Calculated properties

compound  symmetry  theory  remark  result
76.5SnO2·23.5In2O3 glass  -  r²SCAN+rVV10  a learned potential made the glass; this method failed its lab check; its conductivities tend to be low  Allen-Feldman thermal conductivity at 100 K 0.442 W m-1 K-1; Allen-Feldman thermal conductivity at 150 K 0.589 W m-1 K-1; Allen-Feldman thermal conductivity at 200 K 0.691 W m-1 K-1; Allen-Feldman thermal conductivity at 250 K 0.763 W m-1 K-1; Allen-Feldman thermal conductivity at 400 K 0.876 W m-1 K-1; Allen-Feldman thermal conductivity at 500 K 0.910 W m-1 K-1
Ni5Tl2Ga  I4/mmm, No. 139  r2SCAN  -  mass per unit volume 10.17 g/cm^3; atomisation energy per atom 3.73 eV per atom; density of states at the Fermi energy 0.553 per eV per atom